First-principles data

* orthorhombic MoGe2(001)/cubic ScAuSn(110) interface: r2SCAN+rVV10 shortest nearest-neighbour distance across the interface 2.58 Å, interface dipole potential -0.02 eV
* hexagonal AlN(11-20)/orthorhombic CdP2(100) interface: r2SCAN+rVV10 work of separation per unit area 0.96 J m-2, shortest nearest-neighbour distance across the interface 2.35 Å, interface dipole potential 0.22 eV
* CoGaBrCl4 (P-1): r2SCAN+U+rVV10 average net Bader charge per Co atom 1.17 e, average net Bader charge per Ga atom 1.65 e, average net Bader charge per Br atom -0.50 e, average net Bader charge per Cl atom -0.58 e
* AgGaGeS4 (I-4), interstitial H: r2SCAN with HSE06 band edges (+/-) level relative to the valence band maximum 1.89 eV, (+/-) level's depth below the conduction band minimum 1.18 eV
* Pb3Zn2Sn3S8 (Cm), on the lattice of Pb3Cd2Sn3S8: GGA-PBEsol hole eff. mass (directional harmonic avg.) 0.410 m0
* CaAl2SiSn (P3m1), on the lattice of SrAl2SiSn: GGA-PBEsol average DOS within approximately ±0.2 eV of the Fermi level 0.217 states/eV per atom, Drude plasma energy ħω_p averaged over directions 2.645 eV, basal-plane Drude plasma energy ħω_p 3.111 eV, intraband plasma energy for polarisation parallel to the c axis 1.279 eV, ρ0λ averaged over transport directions 40.92 10⁻¹⁶ Ω m², basal-plane ρλ 30.66 10⁻¹⁶ Ω m²
* Cs3Ca2US6 (C2/m): r2SCAN+rVV10 shifted to the HSE06 gap refractive index n for 589 nm light polarised normal to (001) 2.13, n (E ∥ a, λ = 589 nm) 2.17, nb(589 nm) 2.17
* hexagonal ZnO(0001)A/orthorhombic AgCd2GaS4(110) stack, lattice match 2: r2SCAN+rVV10 with HSE06 band edges barrier height for holes going from ZnO to AgCd2GaS4 -0.845 eV, barrier height for electrons going from AgCd2GaS4 to ZnO -0.549 eV